Computed values

When wurtzite-stannite MgCu2SiS4 is calculated with MACE-MPA-0 (machine-learned potential), the unit cell volume is 306.2 Å³, the number of atoms in the cell is 16 and the volume per atom is 19.14 Å³.

We ran DFT-HSE06 on Ca2HgPb (Fm-3m) and found that its unit cell volume is 464.5 Å³, its number of formula units Z is 4 and its volume per atom is 29.03 Å³.

When V5Al4 (I4/mmm) is calculated with DFT-PBEsol, the unit cell volume is 250.5 Å³ and the number of atoms in the cell is 18.

When Zr2SeS3 (Pmn21) is calculated with r²SCAN+rVV10, the unit cell volume (12 atoms) is 286.9 Å³.

When Mg2Pd3Ga2Sn2 (P3m1) is calculated with DFT (LDA), the unit cell volume is 169.7 Å³ and the number of atoms in the cell is 9.

We ran DFT-r2SCAN on YScCu2O4 (P-3m1) and found that its unit cell volume is 112.9 Å³ and its number of formula units Z is 1.

When C8H14Br2N2O2 (P21/c) is calculated with r²SCAN+rVV10, the unit cell volume is 551.0 Å³ and the number of atoms in the cell is 56.

When Cs2NaInCl6 (Fm-3m) is calculated with DFT-PBEsol, the unit cell volume (Z = 4) is 1158 Å³.

We ran PET-OMat-S (machine-learned potential) on NiMn (R-3m) and found that its unit cell volume (hexagonal axes, 12 atoms) is 128.8 Å³ and its volume per atom is 10.73 Å³.

We ran DFT-r2SCAN on Ta4WRh (P4/mmm) and found that its unit cell volume is 101.3 Å³ and its number of atoms in the cell is 6.

When YCuGeH (P-6m2) is calculated with DFT-r2SCAN, the unit cell volume is 57.36 Å³ and the number of formula units Z is 1.

We ran r²SCAN+rVV10 on Cs2RbPd3In5 (P-3m1) and found that its unit cell volume (22 atoms) is 856.7 Å³.

We ran DFT-PBEsol on NbSe2F (Amm2) and found that its unit cell volume is 425.7 Å³ and its number of formula units Z is 4.

We ran SCAN on AlB2-type YB2 (P6/mmm) and found that its unit cell volume is 36.12 Å³ and its number of atoms in the cell is 3.

When NiAlPb (F-43m) is calculated with DFT-PBEsol, the unit cell volume (12 atoms) is 218.7 Å³.

We ran DFT-r2SCAN on SnCu2SeS2 (C2/m) (remark: doubtful: it relaxed to a cell whose proportions differ from the given one's by over 8%) and found that its unit cell volume is 520.0 Å³ and its number of formula units Z is 4.